{"formula": "2H-WS2", "sg": "P63/mmc", "case": "Mo on W's site next to a vacancy of W", "xc": "DFT-HSE06", "remark": "Mo_W–v_W(-3) may not be converged", "total spin moment for q = -3 [μ_B]": 1}
{"formula": "V3CoN", "sg": "Cmcm", "xc": "DFT-r2SCAN", "net magnetic moment μ [μ_B/atom]": 0.00}
{"formula": "Ba3Au2In7", "sg": "R-3m, rhombohedral", "xc": "DFT-r2SCAN", "CIELAB lightness L*": 83, "colour parameter a*": 2, "colour coordinate b*": 2, "metric chroma C*ab": 3}
{"formula": "TaZnGaAl", "sg": "I-4m2, tetragonal", "xc": "DFT-r2SCAN", "D(EF) [per eV per atom]": 0.30}
{"formula": "Sr2GeSe2S2", "sg": "P2_1/m, monoclinic", "xc": "r²SCAN+rVV10", "F_vib including zero-point energy at 50 K [meV/atom]": 29, "F_vib including zero-point energy at 100 K [meV/atom]": 23, "F_vib including zero-point energy at 200 K [meV/atom]": 0.0, "F_vib including zero-point energy at 298 K [meV/atom]": -33, "F_vib including zero-point energy at 600 K [meV/atom]": -180, "F_vib including zero-point energy at 1000 K [meV/atom]": -433}
{"formula": "lanthanum diphosphide", "sg": "Cc, monoclinic", "xc": "DFT-r2SCAN", "elastic shear modulus [GPa]": 43, "Young's modulus of elasticity [GPa]": 106}
{"formula": "CrMn5Co6", "sg": "Immm, orthorhombic", "xc": "DFT-r2SCAN", "calculated band gap [eV]": 0.00}
{"formula": "WO(Se2O5)(SeO3)", "sg": "Cc, monoclinic", "xc": "r²SCAN+rVV10", "CB effective mass mn* within the layers [m₀]": 2.0, "n-type DOS effective mass [m₀]": 2.6, "effective density of states in the conduction band at 300 K [cm⁻³]": 1e+20, "spacing of the two lowest CBs [eV]": 0.40, "effective mass (holes) [m₀]": 9.4, "hole eff. mass (in-plane) [m₀]": 17}
{"formula": "Cr4Zr3NbF24", "sg": "Pm", "xc": "r²SCAN+U", "maximum sphere-projected spin moment [μ_B]": 3.15}
{"formula": "L21 TiCo2Si", "xc": "r²SCAN-L", "V/N [Å³ per atom]": 11.7}
{"formula": "Ca2U2O7", "sg": "P-1, triclinic", "xc": "r²SCAN+U shifted to the HSE06 gap", "refractive index in the long-wavelength limit": 1.98, "high-frequency dielectric constant ε∞": 3.91, "index of refraction at 589 nm": 2.02, "optical anisotropy Δn in the long-wavelength limit": 0.145, "birefringence at a wavelength of 589 nm": 0.145, "Abbe number Vd": 32}
{"formula": "NbFeNiRh", "sg": "Pmmm, orthorhombic", "xc": "DFT-r2SCAN", "bulk modulus K [GPa]": 215}
{"formula": "BaNi2As4", "sg": "I4/mmm, tetragonal", "xc": "DFT-r2SCAN", "Ba-5d N(EF) per eV per Ba atom": 0.14, "Ni-3d N(EF) per eV per Ni atom": 0.56, "As-4s N(EF) per eV per As atom": 0.021, "As-4p N(EF) per eV per As atom": 0.30}
{"formula": "Ag5Cr2F12", "sg": "C2/m, monoclinic", "xc": "r²SCAN+U shifted to the HSE06 gap", "refractive index for 589 nm light polarised at an angle of 5° to the b-axis": 0.61, "refractive index approximately perpendicular to (001) at a wavelength of 589 nm": 2.17, "refractive index n at 5° from [100] (λ = 589 nm)": 2.65}
{"formula": "potassium thioarsenite", "sg": "P2_13, cubic", "xc": "r²SCAN+rVV10", "E above hull [meV/atom]": 0.0, "cohesive energy [eV atom⁻¹]": 3.28, "mass density [g/cm3]": 2.39}
{"formula": "HfTiO4", "sg": "P1", "xc": "DFT-r2SCAN", "frequency of the highest polar LO mode [1/cm]": 810}